Calculations on cubic ZrVF6 (Fm-3m) with r²SCAN+U yield a lattice vibrational entropy at 50 K of 20.0 J/(mol K), a lattice vibrational entropy at 100 K of 64.8 J/(mol K), a lattice vibrational entropy at 200 K of 146.4 J/(mol K), a lattice vibrational entropy at 298 K of 208.8 J/(mol K), a lattice vibrational entropy at 600 K of 335.2 J/(mol K) and a lattice vibrational entropy at 1000 K of 433.6 J/(mol K).
With r²SCAN+U, we obtain for tetragonal SmCrO4 (I4122) a lattice vibrational entropy at 50 K of 8.4 J/(mol K), a lattice vibrational entropy at 100 K of 32.4 J/(mol K), a lattice vibrational entropy at 200 K of 83.4 J/(mol K), a lattice vibrational entropy at 298 K of 124.8 J/(mol K), a lattice vibrational entropy at 600 K of 213.0 J/(mol K) and a lattice vibrational entropy at 1000 K of 285.0 J/(mol K).
Calculations on trigonal SrRhTeO6 (P312) with r²SCAN yield a lattice vibrational entropy at 50 K of 13.5 J/(mol K), a lattice vibrational entropy at 100 K of 45.9 J/(mol K), a lattice vibrational entropy at 200 K of 114.3 J/(mol K), a lattice vibrational entropy at 298 K of 173.7 J/(mol K), a lattice vibrational entropy at 600 K of 306.0 J/(mol K) and a lattice vibrational entropy at 1000 K of 414.9 J/(mol K).
With r²SCAN, we obtain for monoclinic CsGaTiO4 (Cm) a lattice vibrational entropy at 50 K of 32.2 J/(mol K), a lattice vibrational entropy at 100 K of 72.8 J/(mol K), a lattice vibrational entropy at 200 K of 138.6 J/(mol K), a lattice vibrational entropy at 298 K of 188.3 J/(mol K), a lattice vibrational entropy at 600 K of 293.3 J/(mol K) and a lattice vibrational entropy at 1000 K of 378.0 J/(mol K).
Calculations on orthorhombic ordered W0.5Mo0.5 (Cmmm) with r²SCAN yield a lattice vibrational entropy at 50 K of 1.6 J/(mol K), a lattice vibrational entropy at 100 K of 8.3 J/(mol K), a lattice vibrational entropy at 200 K of 21.2 J/(mol K), a lattice vibrational entropy at 298 K of 30.2 J/(mol K), a lattice vibrational entropy at 600 K of 47.0 J/(mol K) and a lattice vibrational entropy at 1000 K of 59.6 J/(mol K).
Calculations on cubic AgCoCr4Se8 (F-43m) with r²SCAN yield a lattice vibrational entropy at 50 K of 48 J/(mol K), a lattice vibrational entropy at 100 K of 155 J/(mol K), a lattice vibrational entropy at 200 K of 342 J/(mol K), a lattice vibrational entropy at 298 K of 468 J/(mol K), a lattice vibrational entropy at 600 K of 704 J/(mol K) and a lattice vibrational entropy at 1000 K of 881 J/(mol K).
Calculations on orthorhombic Ta5B6 (Cmmm) with r²SCAN yield a lattice vibrational entropy at 50 K of 8 J/(mol K), a lattice vibrational entropy at 100 K of 45 J/(mol K), a lattice vibrational entropy at 200 K of 123 J/(mol K), a lattice vibrational entropy at 298 K of 192 J/(mol K), a lattice vibrational entropy at 600 K of 352 J/(mol K) and a lattice vibrational entropy at 1000 K of 483 J/(mol K).
With r²SCAN, we obtain for orthorhombic PbErCuSe3 (Pnma) a lattice vibrational entropy at 50 K of 51.0 J/(mol K), a lattice vibrational entropy at 100 K of 118.8 J/(mol K), a lattice vibrational entropy at 200 K of 210.6 J/(mol K), a lattice vibrational entropy at 298 K of 267.6 J/(mol K), a lattice vibrational entropy at 600 K of 370.8 J/(mol K) and a lattice vibrational entropy at 1000 K of 447.0 J/(mol K).
Calculations on trigonal FePd2O6 (P-31m) with r²SCAN+rVV10 yield a lattice vibrational entropy at 50 K of 9.0 J/(mol K), a lattice vibrational entropy at 100 K of 32.4 J/(mol K), a lattice vibrational entropy at 200 K of 90.0 J/(mol K), a lattice vibrational entropy at 298 K of 147.6 J/(mol K), a lattice vibrational entropy at 600 K of 279.0 J/(mol K) and a lattice vibrational entropy at 1000 K of 387.9 J/(mol K).
Calculations on rhombohedral ZnPtO3 (R-3) with r²SCAN yield a lattice vibrational entropy at 50 K of 7.0 J/(mol K), a lattice vibrational entropy at 100 K of 25.0 J/(mol K), a lattice vibrational entropy at 200 K of 63.5 J/(mol K), a lattice vibrational entropy at 298 K of 96.5 J/(mol K), a lattice vibrational entropy at 600 K of 171.0 J/(mol K) and a lattice vibrational entropy at 1000 K of 231.5 J/(mol K).
With r²SCAN, we obtain for GdOCl (P4/nmm) a lattice vibrational entropy at 50 K of 7.8 J/(mol K), a lattice vibrational entropy at 100 K of 26.7 J/(mol K), a lattice vibrational entropy at 200 K of 59.7 J/(mol K), a lattice vibrational entropy at 298 K of 84.3 J/(mol K), a lattice vibrational entropy at 600 K of 132.9 J/(mol K) and a lattice vibrational entropy at 1000 K of 170.1 J/(mol K).
With r²SCAN, we obtain for monoclinic Ag2HgGeS4 (Pc) a lattice vibrational entropy at 50 K of 71.2 J/(mol K), a lattice vibrational entropy at 100 K of 139.2 J/(mol K), a lattice vibrational entropy at 200 K of 242.4 J/(mol K), a lattice vibrational entropy at 298 K of 312.8 J/(mol K), a lattice vibrational entropy at 600 K of 446.4 J/(mol K) and a lattice vibrational entropy at 1000 K of 547.2 J/(mol K).